Computed values

| crystal | symmetry | case | theory | remark | result |
|---|---|---|---|---|---|
| VMo15 | Cmmm | - | r²SCAN | - | elastic constant (C11) 484 GPa; elastic constant (C12) 161 GPa; elastic constant (C13) 161 GPa; elastic constant (C22) 424 GPa; elastic constant (C23) 221 GPa; elastic constant (C33) 423 GPa |
| C18H10F2N2O4 | P-1 | at p = 2 GPa | LDA | - | density of states within about 0.4 eV of the Fermi level 0.073 states/eV per atom |
| 6H-perovskite Ba3MgO9Sb2 | - | - | r²SCAN | without LO-TO splitting | highest zone-center phonon frequency 768 cm⁻¹ |
| RuY2Zn16 | R3m | - | r²SCAN | - | plasma frequency 3.09 eV; rms Fermi velocity 4.06 ×10⁵ m/s; resistivity times mean free path 23.2 ×10⁻¹⁶ Ω m²; lowest plasma frequency 2.89 eV; highest plasma frequency 3.45 eV; resistivity times mean free path along best axis 19.5 ×10⁻¹⁶ Ω m² |
| AuGa4La | P21/m | - | r²SCAN | - | states at Fermi level with spin-orbit coupling 0.36 per eV per atom |
| Ca2Ga2O9Sn2 | Pbcn | - | r²SCAN | - | elastic constant (C44) 43.7 GPa; elastic constant (C55) 71.2 GPa; elastic constant (C66) 77.2 GPa |
| Ga2InNi5 | I4/mmm | - | r²SCAN | - | interband ε2 (3 eV) 7.8; interband ε2 (5 eV) 12 |
| S7SnY4 | P-3m1 | at the lattice parameters of SnBi4S7 | r2SCAN+rVV10 | - | computed smallest direct gap 1.813 eV |
| hexagonal La2O3 | P-3m1 | vacancy of O next to a vacancy of O | HSE06 | a level of v_O(-1) may be missing | binding energy (positive if they attract) (v_O(-1) + v_O(0) → v_O–v_O(-1)) -0.12 eV |
| Hf4ZnSnO2 | P-6m2 | - | PBEsol | - | lowest optical phonon at the zone centre (negative if imaginary) 44.69 cm⁻¹ |
| SrY2Si3O10 | P-1 | Zr on Y's site, site 2i at 0.34 0.24 0.69 | r2SCAN with HSE06 band edges | - | transition level above valence band (+1/0) 5.49 eV; transition level below conduction band (+1/0) 1.33 eV; transition level above valence band (0/-1) 6.25 eV; transition level below conduction band (0/-1) 0.56 eV; transition level above valence band (-1/-2) 6.35 eV; transition level below conduction band (-1/-2) 0.46 eV |
| A-site-ordered perovskite Cu3Fe4O12Tm | Im-3 | - | r2SCAN+U | - | elastic constant (C11) 343 GPa; elastic constant (C12) 148 GPa; elastic constant (C44) 104 GPa |
| CoLaNP | P4/nmm | - | r²SCAN | - | site moments (Co) 0.61 μB |
| TiNiGe | Pnma | - | r²SCAN | - | interband ε2 (0.5 eV) 38; interband ε2 (0.75 eV) 48; interband ε2 (1 eV) 47; interband ε2 (1.25 eV) 34; interband ε2 (1.5 eV) 27; interband ε2 (2 eV) 24 |
| CaZrO3 | R3c | electrons | HSE06+SOC | - | Seebeck coefficient at 300 K (doping 1e+18 per cm³) -637 μV/K; Seebeck coefficient at 300 K (doping 1e+19 per cm³) -440 μV/K; Seebeck coefficient at 300 K (doping 1e+20 per cm³) -248 μV/K; Seebeck coefficient at 300 K (doping 1e+21 per cm³) -98 μV/K |
| Au2LaZn3 | P6/mmm | - | r²SCAN | - | elastic constant (C11) 145 GPa; elastic constant (C12) 72.0 GPa; elastic constant (C13) 74.9 GPa; elastic constant (C33) 164 GPa; elastic constant (C44) 36.4 GPa |
| AgCu3In2Ni2 | R3m | - | HSE06 | - | computed band gap 0.00 eV |
| Ge4TiZr | P2/c | superlattice, 2/2 stacking | r²SCAN | - | density of states within about 0.4 eV of the Fermi level 0.340 states/eV per atom |
| Al3C3Hf4Nb2 | C2/c | Zn_Al (site 2 of 2), 1 of 6 replaced | r²SCAN | - | lattice constant a 9.646 Å; lattice constant b 5.576 Å; lattice constant c 14.45 Å; mean distance from the doped site to its 12 nearest neighbours 3.085 Å; change in volume per atom 0.014 % |
| titanium aluminide | I41/amd | - | r²SCAN | - | resistivity times mean free path along worst axis 25.8 ×10⁻¹⁶ Ω m² |
| HfNb2Ti4 | R-3m | - | r²SCAN | - | shear modulus 24.9 GPa; Young's modulus 69.7 GPa; Poisson ratio 0.40; density 7.17 g/cm³; hydrostatic bulk modulus 115 GPa; universal anisotropy index 0.81 |
| cesium tetrabromozincate | Pnma | - | r2SCAN+rVV10 | - | hole mass (along b) 0.53 m_e; hole mass (along c) 8.7 m_e; hole mass (along a) 8.7 m_e |
| amorphous Zr70Y22La8 oxide | - | - | r2SCAN with HSE06's shift | a learned potential made the glass | computed Tauc gap 5.167 eV; refractive index at 633 nm 2.120 |
| AsRhTi | Pnma | - | r²SCAN | - | colour CIELAB (L*) 78; colour CIELAB (a*) 1; colour CIELAB (b*) 1; colour CIELAB (C*) 1 |